Calculations on ordered MgS$_{0.2}$Te$_{0.8}$ (space group R3m) with DFT (r2SCAN) yield a lowest optical phonon frequency at Γ (imaginary shown as negative) of 28.66 cm^-1, an isotropic average of the lattice thermal conductivity tensor at room temperature of 7.642 W/(m·K), a phonon thermal conductivity κ$_{ph}$ in the plane normal to c at room temperature of 8.523 W/(m·K) and an average lattice thermal conductivity of the isotopically pure crystal at room temperature of 7.937 W/(m·K). Calculations on Ho5ErN6 (space group C2/m) with DFT (r2SCAN) (remark: 4f levels left out) yield an E above hull of 2 meV per atom and a mass density of 10.47 g cm⁻³. With hybrid DFT (HSE06), we obtain for TlNpVCl6 (space group P-31c) a computed electronic band gap of 3.7 eV. Calculations on a P$\bar{6}$m2 ZrTe(10$\bar{1}$1)/P4$_2$/nmc HfO$_2$(100) junction with r2SCAN+rVV10 yield a d$_{min}$ (film–substrate) of 2.02 angstrom and an interface dipole potential step ΔV of 0.92 eV. Calculations on La6UO12 (space group R-3) with hybrid DFT (HSE06) yield a computed lowest direct bandgap of 3.76 eV, a computed E$_g$ (with SOC) of 3.61 eV and a computed lowest direct energy gap with spin–orbit effects of 3.63 eV. With DFT (r2SCAN), we obtain for a (1$\bar{1}$1) slab of La$_4$Bi$_2$O$_9$ (space group P1) a surface formation energy of 0.5 J m⁻². Calculations on a (112) slab of YMoFe$_{11}$ (space group Imm2) with DFT (r2SCAN) yield a surface formation energy of 2.3 J m⁻². With PBE0, we obtain for an arsenic–magnesium defect pair ($\mathrm{As_{Si}}$–$\mathrm{Mg_{Si}}$) in quartz (silica) (space group P3$_2$21) (remark: the host may rearrange around As_Si–Mg_Si(+1)) a trap level E$_t$ − E$_v$ (0/+) of 1.78 eV. Calculations on Sc2TiO5 (space group Cmcm) with r2SCAN shifted to the HSE06 gap yield a long-wavelength refractive index of 2.02, an ε$_∞$ of 4.08, a real part of the complex refractive index at 589 nm of 2.07, a zero-frequency electronic birefringence Δn(0) of 0.041, a Δn at 589 nm of 0.044 and an Abbe no. of 31. Calculations on Cu$_2$GaBS$_4$ (space group I$\bar{4}$) (300 K) with DFT (r2SCAN) yield an ω at 50% κ$_{ph}$ accumulation of 49 cm^-1 and an ω at 90% κ$_{ph}$ accumulation of 80 cm^-1. Calculations on fluorine at the oxygen position ($\mathrm{F_{O}}$) in tricadmium silicate (space group P4/nmm) (Wyckoff position 2c at (0.25, 0.25, 0.89), growth conditions giving the defect its lowest formation energy) with r2SCAN with HSE06 band edges (remark: further charges may be stable; Its formation energy is below zero at every Fermi level, so either the crystal takes up this defect in bulk, or a competing phase that would limit it isn't listed) yield a defect formation enthalpy with the Fermi energy at midgap of -1.50 eV. With r2SCAN with HSE06 band edges, we obtain for zirconium at the yttrium position ($\mathrm{Zr_{Y}}$) in yttrium thiophosphate (space group I4$_1$/acd) (at (0, 0.25, 0.38) on Wyckoff site 8a, growth optimized to form this defect) an E$_f$(q = +1, E$_F$ = E$_{VBM}$) of -0.76 eV, an E$_f$(q = 0, E$_F$ = E$_{VBM}$) of 1.50 eV, an E$_f$(q = -1, E$_F$ = E$_{VBM}$) of 4.06 eV, an E$_f$(q = -2, E$_F$ = E$_{VBM}$) of 7.12 eV and an E$_f$(q = -3, E$_F$ = E$_{VBM}$) of 9.83 eV. With DFT (r2SCAN), we obtain for MoAu$_4$ (space group C2/m) (+2% (010) biaxial strain) a total magnetic moment per atom of 0.0 μB per atom. Calculations on Cr$_3$Al (space group Pm$\bar{3}$n) with DFT (r2SCAN) yield an E$_{form}$ of 0.1 eV per atom. Calculations on antimony at the bismuth position ($\mathrm{Sb_{Bi}}$) in NiBi$_2$ (space group Pa$\bar{3}$) (site fraction 1/16) with DFT (PBEsol) yield a N(E) within ~0.4 eV of E$_F$ of 0.511 states/eV per atom. With DFT-LDA, we obtain for cubic Mn$_3$Ga (space group Fm$\bar{3}$m) (+3% (111) biaxial strain) a ΔE vs. the undeformed cell of 24.36 meV per atom and an average in-plane stress (tensile positive) of 11.41 GPa.